First-principles data

When GdEuLiTe3 in No. 12 is calculated with r2SCAN+rVV10, the unit cell volume is 737.0 Å³ and the number of formula units Z is 4.
We ran hybrid DFT (HSE06) on Sn2SeO5 in No. 114 and found that its unit cell volume (64 atoms) is 1206 Å³ and its volume per atom is 18.84 Å³.